compound; symmetry; method; result
AsGaInSb; P3m1, trigonal; PBE; "volume of the conventional unit cell 119.4 Å³; number of formula units Z 1; volume per atom 29.85 Å³"
Hf2Ir3Ru3Sc3Zr; Imm2, orthorhombic; PBEsol; volume of the conventional unit cell (Z = 2) 394.7 Å³